DFT results

| Crystal | Symmetry | Functional | Remark | Average distance from the Mn site to its 3 nearest neighbors [Å] |
|---|---|---|---|---|
| Mn2F3I | Cm | HSE06+D3 | not the ground state | 2.007 |